First-principles data

When PtTi4Te8 in P-3m1 is calculated with r2SCAN, the cell volume is 336.6 Å³, the number of formula units Z is 1 and the volume per atom is 25.89 Å³.
We ran r2SCAN on Ti5N2 in C2/c and found that its unit cell volume is 367.4 Å³, its number of atoms in the cell is 28 and its volume per atom is 13.12 Å³.